## In5Pt2La (Immm, orthorhombic)
r²SCAN results
per-atom electron population of the occupied In(5s) states: 1.1
occupied In 5s band centre relative to EF: -6.15 eV
per-atom electron population of the occupied In(5p) states: 2.1
occupied In 5p band centre relative to EF: -3.73 eV

## titanium monosulphide (I4_1md, tetragonal)
r²SCAN results
per-atom electron population of the occupied Ti(3d) states: 3.0
occupied Ti 3d band centre relative to EF: -2.66 eV
per-atom electron population of the occupied S(3p) states: 4.6
occupied S 3p band centre relative to EF: -5.42 eV

## NiBiAgTe3 (Pnma, orthorhombic)
r2SCAN+rVV10 results
per-atom electron population of the occupied Ag(4d) states: 9.8
occupied Ag 4d band centre relative to EF: -4.95 eV
per-atom electron population of the occupied Bi(6s) states: 1.9
occupied Bi 6s band centre relative to EF: -11.17 eV
per-atom electron population of the occupied Bi(6p) states: 2.9
occupied Bi 6p band centre relative to EF: -3.45 eV

## BaYbCN2Cl2 (Cm, monoclinic)
r²SCAN results
per-atom electron population of the occupied Ba(5p) states: 5.8
occupied Ba 5p band center relative to the valence band maximum: -15.01 eV
per-atom electron population of the occupied Yb(5d) states: 0.9
occupied Yb 5d band center relative to the valence band maximum: -6.54 eV
per-atom electron population of the occupied Yb(4f) states: 13.9
occupied Yb 4f band center relative to the valence band maximum: -0.09 eV

## HfInNiTe3 (P2_1/m, monoclinic)
r2SCAN+rVV10 results
per-atom electron population of the occupied Te(5s) states: 1.7
occupied Te 5s band centre relative to EF: -11.64 eV
per-atom electron population of the occupied Te(5p) states: 4.4
occupied Te 5p band centre relative to EF: -3.29 eV

## FeCrP (Pnma, orthorhombic)
r²SCAN results
per-atom electron population of the occupied Cr(3d) states: 5.1
occupied Cr 3d band center relative to the valence band maximum: -2.20 eV
per-atom electron population of the occupied Fe(3d) states: 7.1
occupied Fe 3d band center relative to the valence band maximum: -1.98 eV
per-atom electron population of the occupied P(3p) states: 3.7
occupied P 3p band center relative to the valence band maximum: -5.26 eV

## Zn4PtIrLa2 (Amm2, orthorhombic)
r²SCAN results
per-atom electron population of the occupied Pt(5d) states: 9.1
occupied Pt 5d band centre relative to EF: -3.61 eV
per-atom electron population of the occupied Zn(3d) states: 10
occupied Zn 3d band centre relative to EF: -7.24 eV

## Zn3SrTl4F12 (Im-3m, cubic)
r²SCAN results
per-atom electron population of the occupied F(2p) states: 5.7
occupied F 2p band center relative to the valence band maximum: -2.43 eV

## CeLaH2Cl4 (P-6m2, hexagonal)
r2SCAN+rVV10 results
per-atom electron population of the occupied H(1s) states: 1.1
occupied H 1s band center relative to the valence band maximum: -3.25 eV
per-atom electron population of the occupied Cl(3p) states: 5.3
occupied Cl 3p band center relative to the valence band maximum: -4.24 eV

## Ga3CoTi4 (Pmm2, orthorhombic)
r²SCAN results
per-atom electron population of the occupied Ti(3d) states: 2.9
occupied Ti 3d band centre relative to EF: -1.58 eV
per-atom electron population of the occupied Co(3d) states: 7.8
occupied Co 3d band centre relative to EF: -2.34 eV
per-atom electron population of the occupied Ga(4s) states: 1.1
occupied Ga 4s band centre relative to EF: -6.94 eV

## C11H12F3NO2 (P2_1, monoclinic)
r2SCAN+rVV10 results
per-atom electron population of the occupied C(2p) states: 2.7
occupied C 2p band center relative to the valence band maximum: -4.60 eV
per-atom electron population of the occupied H(1s) states: 0.7
occupied H 1s band center relative to the valence band maximum: -5.28 eV
per-atom electron population of the occupied O(2p) states: 4.5
occupied O 2p band center relative to the valence band maximum: -2.83 eV

## Al2NiLa8 (C2/m, monoclinic)
r²SCAN results
per-atom electron population of the occupied Al(3p) states: 2.1
occupied Al 3p band centre relative to EF: -1.33 eV